First-principles data

Task: estimate the r²SCAN+rVV10 result for GeIrMnMo [Imm2] (remark: doubtful; another spin order may be lower).
Answer: total spin moment per formula unit 2.08 μB

Q: What does r²SCAN give for Ba2Sb2Sr [Pnma]?
A: The total magnetic moment per formula unit is 0.00 μB.

Q: What does optB86b-vdW give for α-PtO2 [P-3m1]?
A: The total magnetization is 0.00 μB per formula unit.

Q: What does r²SCAN+rVV10 give for Li2MgTl [Fm-3m]?
A: The total spin moment is 0.00 μB per formula unit.

Task: estimate the GGA-PBEsol result for FeMnO8Ti4 [F-43m] (remark: another spin order may be lower).
Answer: net magnetic moment 6.76 μB per formula unit

Task: estimate the SOGGA result for AsMn2NSr [Cmcm].
Answer: magnetic moment 0.00 μB/formula unit

Task: estimate the GGA-PBEsol result for NOU [F-43m].
Answer: magnetic moment 1.00 μB per formula unit

Task: estimate the HSE result for O5SiV2 [P-1] (remark: the magnetic order is undecided).
Answer: magnetic moment 0.00 μB/formula unit

Task: estimate the r²SCAN+rVV10 result for Mo2S7TeV2 [P3m1] (remark: another spin order may be lower).
Answer: magnetic moment 1.80 μB/formula unit

Q: What does GGA-PBE give for CrNbO4 [I41md]?
A: The net magnetic moment is 0.00 μB per formula unit.

Task: estimate the r²SCAN+rVV10 result for As4Mn [P21/c].
Answer: total spin moment per formula unit 0.00 μB

Q: What does AM05+U give for F4Tl2V [I4/mmm] (remark: other calculations of this phase find no net moment)?
A: The net magnetic moment is 3.00 μB/formula unit.

Task: estimate the r²SCAN result for Pd2GaAl [P21].
Answer: magnetic moment 0.00 μB/formula unit

Q: What does r²SCAN give for YRhSn [P-62m]?
A: The total magnetization per formula unit is 0.00 μ_B.

Task: estimate the r²SCAN+U result for SrFe2O5 [Pmc21].
Answer: net moment 0.00 μB/formula unit

Task: estimate the r²SCAN result for CrMn2S3 [C2/m] (remark: another spin order may be lower).
Answer: magnetic moment 1.00 μB/formula unit

Task: estimate the r²SCAN result for Fe3Pd13 [Amm2].
Answer: total spin moment per formula unit 14.42 μB

Q: What does r²SCAN give for Ba4PdPt3Si4 [R3]?
A: The magnetic moment per formula unit is 0.00 μB.

Task: estimate the r²SCAN result for kotulskite (PdTe).
Answer: magnetic moment per formula unit 0.00 μB

Q: What does r²SCAN+rVV10 give for MnNb2 [I4/mcm]?
A: The magnetic moment per formula unit is 1.45 μB.

Task: estimate the r²SCAN+rVV10 result for Cr4N5Nb [Immm] (remark: another spin order may be lower).
Answer: total magnetization per formula unit 10.55 μ_B

Q: What does r²SCAN+U give for Ca2CrO3 [Immm]?
A: The net moment is 0.00 μB/formula unit.

Task: estimate the r²SCAN result for Mg13Y7 [P4/nmm].
Answer: net magnetic moment 0.00 μB per formula unit

Q: What does HSE give for CdF6Sn [R-3]?
A: The magnetic moment is 0.00 μB/formula unit.

Task: estimate the r²SCAN+U result for FeO4Zn2 [C2/c].
Answer: total magnetic moment per formula unit 0.00 μB

Task: estimate the HSE result for CCoFe2Lu [P4/mmm] (remark: another spin order may be lower).
Answer: magnetic moment per formula unit 6.27 μB

Q: What does SCAN give for Ni2Si2V [I4/mmm] (remark: another spin order may be lower)?
A: The net moment is 1.11 μB/formula unit.

Task: estimate the r²SCAN+U result for NiF3 [R-3].
Answer: total magnetic moment 1.0 μB/formula unit

Q: What does r²SCAN+rVV10 give for SrZnSb2 [Pnma]?
A: The magnetic moment is 0.00 μB/formula unit.

Task: estimate the r²SCAN result for Rh2Sr [P63/mmc].
Answer: net magnetic moment 0.00 μB/formula unit

Q: What does r²SCAN+rVV10 give for Ga2GeMgN4 [I-42m]?
A: The total magnetization is 0.00 μB per formula unit.

Task: estimate the r²SCAN+U result for CaMn2F6 [Pbcn].
Answer: magnetic moment 0.00 μB/formula unit